* wurtzite-stannite Cu2CdSiSe4: GGA-PBE unit cell volume 372.6 Å³, number of formula units Z 2, volume per atom 23.29 Å³
* Ba2Zn2AsPO (Cm): r²SCAN unit cell volume (Z = 2) 310.0 Å³
* PdZnLa4N4 (Cmmm): r²SCAN unit cell volume (Z = 2) 358.8 Å³
* ScLa3S6 (P3m1): r²SCAN unit cell volume 251.6 Å³, number of atoms in the cell 10
* CsOH (Cmc2_1): r2SCAN+rVV10 unit cell volume 214.0 Å³, number of formula units Z 4
* BaBi2HfO6 (R3): r²SCAN unit cell volume (hexagonal axes) 487.1 Å³, number of atoms in the cell 30
* SnCuS3 (R-3): DFT-LDA (remark: doubtful: it relaxed to a cell whose proportions differ from the given one's by over 8%) unit cell volume (hexagonal axes) 573.9 Å³, number of atoms in the cell 30
* TiPt3Cu2 (Cmmm): r²SCAN unit cell volume (Z = 2) 167.6 Å³
* Cr3RuCN3 (P3m1): SevenNet-l3i5 (machine-learned potential) unit cell volume 72.28 Å³, number of atoms in the cell 8
* PdPtTe4 (C2/m): GGA-PBEsol unit cell volume 288.7 Å³, number of formula units Z 2
* CoPSe (P213): WC unit cell volume (12 atoms) 170.1 Å³
* NaCuF2 (R-3m): GGA-PBEsol unit cell volume (hexagonal axes) 169.6 Å³, number of atoms in the cell 12
* BaGeO3 (R-3): rigid-ion Morse (force field) unit cell volume (hexagonal axes, Z = 6) 419.6 Å³, volume per atom 13.99 Å³
* Na3ScF6 (P21/c): r²SCAN unit cell volume (20 atoms) 256.0 Å³
* GaAlBe2Si2As6 (P1): HSE unit cell volume 240.9 Å³, number of atoms in the cell 12
* Al2CuPt3 (P4/mmm): r²SCAN unit cell volume 84.00 Å³, number of atoms in the cell 6